Calculated properties

SrAg2InSn (Imm2)
functional: r²SCAN
imaginary part of the dielectric constant due to interband transitions at 3 eV: 11
imaginary part of the dielectric constant due to interband transitions at 5 eV: 4.5

Pt8NiPd (P4/m), under biaxial strain of -1.6% in the (001) plane
functional: HSE06
remark: doubtful
E_strain: 7.001 meV/atom
mean in-plane stress (negative in compression): -4.445 GPa

langasite-type La3Ga5HfO14, hole carriers
functional: HSE06 + SOC
Seebeck coefficient (1e+18 cm⁻³ doping, 600 K): 797 μV K⁻¹
Seebeck coefficient (1e+19 cm⁻³ doping, 600 K): 598 μV K⁻¹
Seebeck coefficient (1e+20 cm⁻³ doping, 600 K): 400 μV K⁻¹
Seebeck coefficient (1e+21 cm⁻³ doping, 600 K): 202 μV K⁻¹

La3SbS6 (Cmc2_1), vacancy on the antimony sublattice (V_{Sb}), under the most favorable growth conditions for the defect
functional: r2SCAN+rVV10 with HSE06 band edges
defect formation energy ΔHD,q (q = +1, EF = EV): 1.84 eV
defect formation energy ΔHD,q (q = -1, EF = EV): 2.51 eV

MgGaF5 (C222_1), gallium antisite on the magnesium site (Ga_{Mg}), under the most favorable growth conditions for the defect
functional: r2SCAN with HSE06 band edges
defect formation energy ΔHD,q (q = +1, EF = EV): -5.03 eV
defect formation energy ΔHD,q (q = 0, EF = EV): 2.01 eV
defect formation energy ΔHD,q (q = -1, EF = EV): 8.85 eV

ZnNiCoO(PO4)2 (Pnma)
functional: r2SCAN+U
total magnetic moment per atom: 0.1 μB/atom

Cd2GeP4 (Pnma), (101) surface, ending in 2 Cd over P, from the bulk band edges
functional: HSE06
surface electron affinity: 3.7 eV

LiRa2Fe2N3 (C2/c)
functional: r²SCAN
distance to the convex hull: 0.0 meV/atom
atomisation energy per atom: 4.07 eV/atom
density: 6.97 g/cm3
heat of formation with spin-orbit effects included: -0.547 eV/atom

LiYTi2O6 (R3), +1% uniaxial strain along [11-20], other dimensions held
functional: HSE06+BSE
Eb^exc of the direct-exciton ground state: 0.681 eV
lowest bright exciton energy: 4.252 eV
refractive index n at 589 nm with electron-hole interaction: 2.407

Cu2CdSiTe2Se2 (Fmm2)
functional: r2SCAN + SOC
remark: The undoped crystal's own electrons and holes change the coefficient by 10 μV/K or more up to 10¹⁸ per cm³ at 600 K and up to 10¹⁹ at 900 K, and the second set's often at heavier doping and lower temperature too. Those values, of which some even have their sign reversed, hang on the gap, and on giving electrons and holes the same relaxation time. r2SCAN usually makes a gap too narrow. HSE06 gives these bands a gap of 1.08 eV
undoped electrical conductivity over relaxation time along the c axis at room temperature: 3.9e-05 ×10¹⁸ per Ω m s
undoped electrical conductivity over relaxation time along the c axis at 600 K: 0.020 ×10¹⁸ per Ω m s
undoped electrical conductivity over relaxation time along the c axis at 900 K: 0.22 ×10¹⁸ per Ω m s

Cu2FeGeS4 (I-42m)
functional: r²SCAN
F_vib including zero-point energy at 50 K: 39 meV/atom
F_vib including zero-point energy at 100 K: 36 meV/atom
F_vib including zero-point energy at 200 K: 20 meV/atom
F_vib including zero-point energy at 298 K: -6 meV/atom
F_vib including zero-point energy at 600 K: -126 meV/atom
F_vib including zero-point energy at 1000 K: -345 meV/atom

Cs2LaPrSe4 (P2/m)
functional: r2SCAN+rVV10 shifted to the HSE06 gap
n(589 nm, E ⊥ ab): 2.33
RI at 589 nm (along a): 2.46
b-axis refractive index at 589 nm: 2.46

AgSn2 (Fm-3m)
functional: r²SCAN
min. optical phonon freq. at Γ (imag. as negative): 85.67 cm^-1

tetragonal LiBO2, carbon at the oxygen position (C_{O})
functional: r2SCAN with HSE06 band edges
(4+/2+) thermodynamic transition level above the valence band edge: 1.43 eV
(4+/2+) thermodynamic transition level below the conduction band edge: 7.79 eV
(2+/1+) thermodynamic transition level above the valence band edge: 2.39 eV
(2+/1+) thermodynamic transition level below the conduction band edge: 6.82 eV
(1−/2−) thermodynamic transition level above the valence band edge: 6.29 eV
(1−/2−) thermodynamic transition level below the conduction band edge: 2.92 eV

Na2PtO3 (Fddd), T/K = 600
functional: r²SCAN
median mean free path (MFP) of heat-conducting phonons: 30 nm
thermal-conductivity-weighted median phonon group velocity: 2.8 km s⁻¹
median lifetime of heat-carrying phonons: 10 ps

Cu3Ti2Nb2O12 (C2/m)
functional: r²SCAN
second-order elastic constant C11: 362 GPa
second-order elastic constant C12: 117 GPa
second-order elastic constant C13: 192 GPa
second-order elastic constant C22: 441 GPa
second-order elastic constant C23: 132 GPa
second-order elastic constant C33: 375 GPa

MnSn(PO4)2 (P21/m)
functional: r2SCAN+U and HSE06
optical permittivity ε_opt: 2.88
lattice contribution to the permittivity ε_latt: 4.19
refractive index n: 1.70
Δn: 0.034
sub-bandgap reflectance: 0.067
electronic contribution to the polarizability: 13.6 Å³ per formula unit

Fe4NiGe2 (R-3m)
functional: r²SCAN
remark: metallic, and in good metals electrons carry most of the heat
K/μ: 2.52
longitudinal wave velocity: 5.30 km s⁻¹
transverse wave speed cT: 2.70 km s⁻¹
average sound velocity: 3.02 km s⁻¹
Debye temperature TD: 391 K
minimal lattice thermal conductivity (k_min): 1.1 W/mK

Sr3AsO (Cmcm)
functional: r2SCAN+rVV10
avg. Bader vol. (Sr): 22.7 Å³
avg. Bader vol. (As): 48.2 Å³
avg. Bader vol. (O): 18.0 Å³

InGeO3 (C2/c), electrons in the conduction band
functional: r2SCAN + SOC
Seebeck coefficient (1e+18 cm⁻³ doping, 900 K): -756 μV K⁻¹
Seebeck coefficient (1e+19 cm⁻³ doping, 900 K): -557 μV K⁻¹
Seebeck coefficient (1e+20 cm⁻³ doping, 900 K): -359 μV K⁻¹
Seebeck coefficient (1e+21 cm⁻³ doping, 900 K): -164 μV K⁻¹

Sc2GeS(10-11) surface (R-3m), terminated by a half layer of Ge over Sc
functional: r²SCAN
electron work function: 2.9 eV

UICl2 (Cmcm)
functional: r2SCAN+rVV10
total magnetic moment per atom: 0.8 μB/atom

GaAl3Sb4 (P-43m), magnesium at the gallium position (Mg_{Ga}), under the most favorable growth conditions for the defect
functional: r2SCAN+rVV10 with HSE06 band edges
defect formation enthalpy with the Fermi energy at midgap: 0.38 eV

Y3NiAl3Si2 (P-62m)
functional: r²SCAN
K0: 98 GPa

GdCuAl3 (I4mm)
functional: r²SCAN
formation energy from the elements: -0.5 eV/atom

CaZrV2O8 (I-4m2), hole carriers
functional: r2SCAN + SOC
Seebeck coefficient (1e+18 cm⁻³ doping, 300 K): 724 μV K⁻¹
Seebeck coefficient (1e+19 cm⁻³ doping, 300 K): 526 μV K⁻¹
Seebeck coefficient (1e+20 cm⁻³ doping, 300 K): 328 μV K⁻¹
Seebeck coefficient (1e+21 cm⁻³ doping, 300 K): 142 μV K⁻¹

C4H12N6O3 (P-1)
functional: r2SCAN+rVV10
shortest H–N bond length: 1.01 Å
shortest C–H bond length: 1.09 Å
shortest O–N bond length: 1.23 Å
shortest C–N bond length: 1.33 Å

monoclinic BaBiO3(111) on monoclinic SrBi2O4(100)
functional: r2SCAN+rVV10 with HSE06 band edges
Ev(BaBiO3) - Ev(SrBi2O4): 0.803 eV
Ec(BaBiO3) - Ec(SrBi2O4): -2.14 eV

LaYMg4 (F-43m)
functional: r²SCAN
imaginary part of the dielectric constant due to interband transitions at 0.5 eV: 111
imaginary part of the dielectric constant due to interband transitions at 0.75 eV: 64
imaginary part of the dielectric constant due to interband transitions at 1 eV: 42
imaginary part of the dielectric constant due to interband transitions at 1.25 eV: 30
imaginary part of the dielectric constant due to interband transitions at 1.5 eV: 16
imaginary part of the dielectric constant due to interband transitions at 2 eV: 16

CsGa3F8 (P4/nmm)
functional: r2SCAN+rVV10
formation energy from the elements: -2.8 eV/atom

ThReB4 (Cmmm)
functional: r²SCAN
remark: metallic, and in good metals electrons carry most of the heat
K/μ: 1.25
longitudinal wave velocity: 6.65 km s⁻¹
transverse wave speed cT: 4.14 km s⁻¹
average sound velocity: 4.56 km s⁻¹
Debye temperature TD: 608 K
minimal lattice thermal conductivity (k_min): 1.7 W/mK

VAu7 (Fm-3m)
functional: r²SCAN
bare plasma frequency ωpl: 4.97 eV
√⟨v_F²⟩: 6.49 ×10⁵ m/s
figure of merit ρ0λ: 16.3 ×10⁻¹⁶ Ω m²
degree of spin polarization of the current: -72 %